Computed values

formula	space group	method	remark	result
Cs4TlNbBr12	R-3m	SevenNet-l3i5 (machine-learned potential)	-	conventional cell volume (hexagonal axes, Z = 3) 2222 Å³; volume per atom 41.16 Å³
ZnTl3AsSe4	P1	HSE	-	conventional cell volume (Z = 1) 264.7 Å³
K$_3$Cu$_4$S$_4$	P2/m, no. 10	r2SCAN+rVV10	-	conventional cell volume (Z = 1) 231.3 Å³
LuPd	P4/nmm	r²SCAN	-	conventional cell volume (4 atoms) 86.20 Å³
Ca$_6$Te$_2$O$_{13}$	P1, no. 1	r²SCAN	-	conventional cell volume (Z = 1) 290.6 Å³
BaMgCu	P4/nmm, no. 129	PET-OMAD-S (machine-learned potential)	-	conventional cell volume 179.5 Å³; number of formula units Z 2
BaLi$_2$S$_2$	P$\bar{3}$m1, no. 164	GGA-PBEsol	-	conventional cell volume 111.4 Å³; number of atoms in the cell 5; volume per atom 22.28 Å³
ZnGeCS	P3m1, no. 156	GGA-PBEsol	-	conventional cell volume 59.82 Å³; number of atoms in the cell 4
V$_6$CrRu$_5$	Immm, no. 71	r2SCAN+rVV10	-	conventional cell volume 312.2 Å³; number of atoms in the cell 24
TlCuSbSe$_3$	P2$_1$/m, no. 11	r2SCAN+rVV10	-	conventional cell volume (12 atoms) 308.4 Å³
KNiO2	C2/m	r2SCANh	-	conventional cell volume 273.1 Å³; number of formula units Z 4
S	P3$_2$21, no. 154	rVV10	doubtful: it relaxed to a cell whose proportions differ from the given one's by over 8%	conventional cell volume (9 atoms) 215.4 Å³